intermetallic TaCuGa₂ (space group P4/mmm) | MS1 | E_form -0.2 eV/atom
brownmillerite-type Sr₂Co₂O₅ (space group Ima2) | optB86b-vdW | elastic stiffness coefficient c33 191 GPa | elastic stiffness coefficient c44 46.1 GPa | elastic stiffness coefficient c66 54.1 GPa
I41md NbP(001) on I-42d AgGaSe2(110) | r2SCAN+rVV10 | shortest distance across the interface 2.58 Å
potassium silver vanadium chloride KAg₂VCl₆ (space group R3) | r2SCAN+U+rVV10 | E_form -1.3 eV/atom
intermetallic Y₂OsIr₃ (022̄1) (space group R3̄m) | r²SCAN | electron work function 4.0 eV
vanadium antimonide VSb₄ (space group C2/c) | PBEsol+DMFT | largest persistent d-electron local moment in the paramagnet 1.394 μ_B | largest unscreened (instantaneous) d-shell local moment 2.352 μ_B | quasiparticle mass enhancement 2.646
tantalum triselenide (102̄) (space group P2₁/m) | r2SCAN+rVV10 | electron work function 5.4 eV
Mg6Ni16As7 (space group Fm-3m) | r²SCAN | one-dimensional rms displacement of Mg atoms at 0 K 0.058 Å | one-dimensional rms displacement of Ni atoms at 0 K 0.045 Å | one-dimensional rms displacement of As atoms at 0 K 0.039 Å
Pb₄MgS₂Se₃ (space group R3̄m) | r²SCAN | direction-averaged hole mass mh (harmonic mean) 0.169 m_0
strontium palladium oxide Sr₂PdO₃ (space group Immm) | r2SCAN + SOC (remark: The undoped crystal's own electrons and holes change the coefficient by 10 μV/K or more up to 10¹⁹ per cm³ at 600 K and up to 10²⁰ at 900 K, and the second set's often at heavier doping and lower temperature too. Those values, of which some even have their sign reversed, hang on the gap, and on giving electrons and holes the same relaxation time. r2SCAN usually makes a gap too narrow. HSE06 gives these bands a gap of 2.03 eV) | intrinsic thermopower at room temperature -587 μV/K | intrinsic thermopower at 600 K -320 μV/K | intrinsic thermopower at 900 K -230 μV/K
I-42d SiO2(001) on R-3 CaMgC2O6(10-14), fit 2 | r2SCAN+rVV10 | work of separation W_sep 1.23 J/m² | shortest distance across the interface 1.67 Å | interface dipole potential 3.51 eV
francium chromium selenide FrCr₃Se₃ (space group P6₃/m) | r²SCAN | NN Cr–Se separation 2.54 Å | NN Fr–Se separation 3.81 Å